Crystal & Space group & Method & Result \\
\hline
MoWS2Te2 & P-6m2 & MACE-MPA-0+D3(BJ) (machine-learned potential) & cell volume (6 atoms) 124.7 Å³; volume per atom 20.79 Å³ \\
Ca5(O2)4Cl2 & C2 & r2SCAN meta-GGA & cell volume 462.3 Å³; number of formula units Z 2 \\
La4PdCu2Si3HCl & R3m & r2SCAN meta-GGA & cell volume (hexagonal axes, 36 atoms) 766.4 Å³; volume per atom 21.29 Å³ \\
In2SnS & I-42d & HSE06 hybrid DFT & cell volume (16 atoms) 495.6 Å³ \\
LiNbN2 & I-42d & r2SCAN meta-GGA & cell volume 209.8 Å³; number of atoms in the cell 16; volume per atom 13.11 Å³ \\
Tl2H2I3Br & Fmm2 & GGA-PBEsol & cell volume (32 atoms) 979.2 Å³ \\
DyY2Si6 & R-3m & GGA-PBEsol & cell volume (hexagonal axes) 496.8 Å³; number of formula units Z 3 \\
Cu2HgSiSe4 & I-42m & BEEF-vdW & cell volume 383.1 Å³; number of atoms in the cell 16; volume per atom 23.94 Å³ \\
MgGa2SnN4 & I-42m & HSE06 hybrid DFT & cell volume (16 atoms) 200.5 Å³ \\
YN & P6_3/mmc & GGA-PBEsol & cell volume 67.03 Å³; number of formula units Z 2; volume per atom 16.76 Å³ \\
ordered Al0.5In0.5Se & I4/mcm & PET-OMAD-S (machine-learned potential) & cell volume 382.9 Å³; number of atoms in the cell 16 \\
Ba4Zr4O11 & Amm2 & GGA-PBEsol & cell volume 584.1 Å³; number of formula units Z 2 \\